r²SCAN+rVV10 gives Zn2GeO3 (space group P3m1, trigonal) a hole eff. mass (directional harmonic avg.) of 1.857 m_0.